According to DFT (r2SCAN), hexagonal indium zirconium nitride (InZr4N3) (P63/mmc) has a unit cell volume of 235.4 Å³ and a number of formula units Z of 2. According to DFT (PBE), monoclinic holmium cobalt germanide (Ho2Co3Ge5) (C2/c) has a cell volume V (Z = 4) of 649.2 Å³. At the DFT (PBEsol) level, CaTiO3 (R-3) shows a conventional cell volume (hexagonal axes) of 358.0 Å³ and a number of atoms in the cell of 30. According to DFT (r2SCAN), tetragonal Pd-Al-Ga compound Pd2AlGa (P4/mmm) has a volume of the conventional unit cell of 57.29 Å³ and a number of formula units Z of 1. At the r²SCAN+rVV10 level, RbLiCu2Cl4 (I222) shows a volume of the conventional unit cell of 386.7 Å³, a number of formula units Z of 2 and a volume per atom of 24.17 Å³. At the r²SCAN+rVV10 level, cubic Cu-Ga-Sn compound CuGaSn (F-43m) shows a unit cell volume (Z = 4) of 223.6 Å³. According to DFT (PBE), rhombohedral chromium molybdenum carbide (CrMoC2) (R-3m) has a unit-cell volume (hexagonal axes) of 115.2 Å³, a number of formula units Z of 3 and a volume per atom of 9.600 Å³. At the DFT (r2SCAN) level, Ti4AuAg (P4/mmm) shows a unit cell volume (6 atoms) of 102.3 Å³. At the r²SCAN+U level, triclinic potassium sodium nickel oxide (KNaNi2O4) (P-1) shows a volume of the conventional unit cell of 87.44 Å³, a number of formula units Z of 1 and a volume per atom of 10.93 Å³. According to r²SCAN+D3, (HF)3(NF3) (P21) has a volume of the conventional unit cell of 233.0 Å³ and a number of formula units Z of 2. According to DFT (r2SCAN), hexagonal Li-Au-Sn compound LiAuSn (P63/mmc) has a unit cell volume of 115.9 Å³ and a number of atoms in the cell of 6. At the DFT (r2SCAN) level, AgInOS (P21/c) (remark: doubtful) shows a cell volume V (Z = 4) of 313.5 Å³ and a volume per atom of 19.60 Å³. According to DFT (r2SCAN), trigonal Sc2O2Se (P-3m1) has a cell volume V of 71.59 Å³ and a number of formula units Z of 1. According to DFT (PBEsol), cubic Ru-Zr-In compound Ru2ZrIn (Fm-3m) has a conventional cell volume (Z = 4) of 262.9 Å³. According to DFT (PBEsol), monoclinic GeCdSn2SbAs3 (Cm) has a unit cell volume of 462.1 Å³, a number of formula units Z of 2 and a volume per atom of 28.88 Å³. According to PBEsol+D3, tetragonal cesium barium lead chloride (Cs2BaPbCl6) (P4/mmm) has a unit cell volume of 375.0 Å³, a number of formula units Z of 1 and a volume per atom of 37.50 Å³.